Computed values

formula	space group	case	method	remark	result
NiTiSrAs2(100) surface	I-4m2	3.9 Å film	hybrid DFT (HSE06)	-	surface electron affinity χ 2.98 eV
Zn4B6O13	I-43m	fluorine dopant on an oxygen site (FO), site 24g at 0.14 0.14 0.42, in the growth that favours it most	r2SCAN with HSE06 band edges	-	defect formation energy E^f for a mid-gap Fermi level 0.05 eV
Zn2Hf3	P4/mmm	-	DFT (r2SCAN)	-	ρλ along the worst axis 75.4 ×10⁻¹⁶ Ω m²
PbS (lead sulfide)	Pnma	free carriers (electrons)	r2SCAN+SOC	The undoped crystal's own electrons and holes change the coefficient by 10 μV/K or more up to 10¹⁸ per cm³ at 900 K, and the second set's often at heavier doping and lower temperature too. Those values hang on the gap, and on giving electrons and holes the same relaxation time. r2SCAN usually makes a gap too narrow. HSE06 gives these bands a gap of 1.31 eV	maximum S²σ/τ at room temperature 20 ×10¹⁰ W/(m K² s); maximum S²σ/τ at 600 K 54 ×10¹⁰ W/(m K² s); maximum S²σ/τ at 900 K 88 ×10¹⁰ W/(m K² s)
C4H4N2O2	Pbca	-	hybrid DFT (HSE06)	-	calculated direct gap Eg^dir 6.25 eV; calculated SOC-corrected band gap 6.25 eV
Mg2BN2Br	C2/c	-	DFT (r2SCAN)	-	average volume of magnesium atoms by Bader partitioning 5.8 Å^3; average volume of boron atoms by Bader partitioning 2.8 Å^3; average volume of nitrogen atoms by Bader partitioning 21.6 Å^3; average volume of bromine atoms by Bader partitioning 35.0 Å^3
Cr2P5O15	P2/c	-	r2SCAN+U	-	energy above the convex hull 61 meV/atom; mass per unit volume 3.06 g cm⁻³
AlFe3SiGe	P4/mmm	-	DFT (r2SCAN)	-	DOS within ~0.4 eV of EF 0.594 states/eV per atom
Zn2MgO3	P3m1	temperature: 300	Boltzmann equation in r2SCAN	-	average lattice thermal conductivity at room temperature (r2SCAN) 36.8 W/(m·K); lattice thermal conductivity along the least conductive direction at room temperature (BTE, r2SCAN) 29.40 W/(m·K); κph anisotropy ratio (max/min, 300 K, r2SCAN-BTE) 1.38; mean phonon Γ/ω at room temperature (r2SCAN BTE) 0.82 %; relative coherence contribution to the lattice thermal conductivity at room temperature (BTE, r2SCAN) 0.74 %
AgLa2As	Cmcm	-	r2SCAN+rVV10	-	E_f -0.92 eV per atom
C18H18Br2N2	P2_1/c	sulfur dopant on a nitrogen site (SN)	r2SCAN+rVV10 with HSE06 band edges	Its formation energy is below zero at every Fermi level, so either the crystal takes up this defect in bulk, or a competing phase that would limit it isn't listed	no. of unpaired electrons for defect charge +1 0.00; no. of unpaired electrons for defect charge 0 1; no. of unpaired electrons for defect charge -1 0.00
In3BN2As2	Cm	-	DFT (PBEsol)	-	average volume per atom 17.9 Å3/atom
CuY3SiS7(10-10) surface	P6_3	top layer S, then S and Y	DFT (r2SCAN)	-	calculated surface bandgap Eg 2.06 eV
V2NH	R-3m	-	DFT (r2SCAN)	-	E_f -0.86 eV per atom
Sn3SrBa4O12	Im-3m	neutral hydrogen interstitial defect (H_i), 40-atom cell	DFT (PBEsol)	-	DOS within ~0.4 eV of EF 0.713 states/eV per atom
ZnCu2GeTe3S	Cm	vacancy on the germanium sublattice (VGe), in the growth that favours it most	r2SCAN+rVV10 with HSE06 band edges	-	formation energy (charge +2, Fermi level at VBM) 2.26 eV; formation energy (charge +1, Fermi level at VBM) 2.37 eV; formation energy (charge -2, Fermi level at VBM) 3.41 eV
In4AsSb3	I-42m	-	hybrid DFT (HSE06)	-	E_f -0.25 eV per atom
V5Ru4Co	P4/mmm	-2.25% biaxial strain in the (001) plane	DFT (r2SCAN)	-	relative change in the (001) interplanar spacing 2.810 %
Ir5LaP2	Immm	-	DFT (r2SCAN)	-	mean imaginary dielectric constant ε₂ due to interband transitions at wavelengths of 800 to 2500 nm 23
BaRuV2O8	P-3	-	DFT (r2SCAN)	-	me* (∥ ab) 4.1 mₑ
RhCoTa2	P4/mmm	-	DFT (r2SCAN)	-	Re εr at 633 nm wavelength -1.7; Im(ε) at 633 nm 23
AlMgZr2	Cmmm	-	PBEsol+SOC	-	calculated VBM–CBM gap 0.00 eV
C6H12CuN6O10	P-1	-	hybrid DFT (HSE06)	-	calculated VBM–CBM gap 4.07 eV
GaCoMn	I4mm	-	DFT (PBEsol)	-	calculated VBM–CBM gap 0.00 eV
AuYOSe	P4/nmm	-	DFT (r2SCAN)	-	conduction-band effective mass 0.25 mₑ
HgPb3SSe3	Pm	on the lattice of Cd3HgSSe3	hybrid DFT (HSE06)	-	calculated VBM–CBM gap 0.77 eV
IrY6Se3S2	C2/m	-	DFT (r2SCAN)	-	ρλ along the worst axis 41.5 ×10⁻¹⁶ Ω m²
LiMg6V6O13	R-3	-	DFT (r2SCAN)	-	average volume per atom 9.4 Å3/atom
InCu3	I4/mmm	-	DFT (r2SCAN)	-	E_f 0.01 eV per atom
Pb2CeMnO6	C2/m	-	r2SCAN+U	-	minimum Mn–O interatomic distance 1.91 Å; minimum Ce–O interatomic distance 2.17 Å; minimum Pb–O interatomic distance 2.51 Å
SnAl3Ba4	Pmm2	-	DFT (r2SCAN)	-	net spin moment with SOC 1.73 μB per formula unit
ZnBeGe2As4	I-42m	oxygen dopant on an arsenic site (OAs), in the growth that favours it most	r2SCAN with HSE06 band edges	further charges may be stable	formation energy (charge 0, Fermi level at VBM) 4.01 eV; formation energy (charge -1, Fermi level at VBM) 4.22 eV